{"formula": "V4Cr3Pt", "sg": "P4/mmm", "xc": "DFT (r2SCAN)", "colour CIELAB (L*)": 80, "colour CIELAB (a*)": 0.00, "colour CIELAB (b*)": -3, "colour CIELAB (C*)": 3}
{"formula": "CuNi2Ti2", "sg": "P4/mbm", "xc": "DFT (r2SCAN)", "colour CIELAB (L*)": 79, "colour CIELAB (a*)": 1, "colour CIELAB (b*)": -2, "colour CIELAB (C*)": 2}
{"formula": "In3LaNi", "sg": "I4mm", "xc": "DFT (r2SCAN)", "colour CIELAB (L*)": 78, "colour CIELAB (a*)": -1, "colour CIELAB (b*)": 2, "colour CIELAB (C*)": 2}
{"formula": "NiRuV6", "sg": "Pm-3", "xc": "DFT (r2SCAN)", "colour CIELAB (L*)": 84, "colour CIELAB (a*)": 1, "colour CIELAB (b*)": 3, "colour CIELAB (C*)": 3}
{"formula": "ErIr2Si2", "sg": "I4/mmm", "xc": "DFT (r2SCAN)", "colour CIELAB (L*)": 74, "colour CIELAB (a*)": 5, "colour CIELAB (b*)": 4, "colour CIELAB (C*)": 6}
{"formula": "MgAg4", "sg": "I4/m", "xc": "DFT (r2SCAN)", "colour CIELAB (L*)": 97, "colour CIELAB (a*)": -7, "colour CIELAB (b*)": 20, "colour CIELAB (C*)": 22}
{"formula": "Au3Ga4PtY2", "sg": "P-4m2", "xc": "DFT (r2SCAN)", "colour CIELAB (L*)": 80, "colour CIELAB (a*)": 2, "colour CIELAB (b*)": 12, "colour CIELAB (C*)": 12}
{"formula": "La4Si3", "sg": "I-43d", "xc": "DFT (r2SCAN)", "colour CIELAB (L*)": 73, "colour CIELAB (a*)": -1, "colour CIELAB (b*)": 0.00, "colour CIELAB (C*)": 1}
{"formula": "TiW6Cr", "sg": "P4/mmm", "xc": "DFT (r2SCAN)", "colour CIELAB (L*)": 80, "colour CIELAB (a*)": 2, "colour CIELAB (b*)": 1, "colour CIELAB (C*)": 2}
{"formula": "LaMgPt", "sg": "P-62m", "xc": "DFT (r2SCAN)", "colour CIELAB (L*)": 81, "colour CIELAB (a*)": -4, "colour CIELAB (b*)": 17, "colour CIELAB (C*)": 18}
{"formula": "Au2Cu3Ga", "sg": "Cmmm", "xc": "DFT (r2SCAN)", "colour CIELAB (L*)": 84, "colour CIELAB (a*)": 8, "colour CIELAB (b*)": 10, "colour CIELAB (C*)": 13}
{"formula": "niobium nitride", "sg": "P-62m", "xc": "DFT (r2SCAN)", "colour CIELAB (L*)": 73, "colour CIELAB (a*)": -1, "colour CIELAB (b*)": 1, "colour CIELAB (C*)": 2}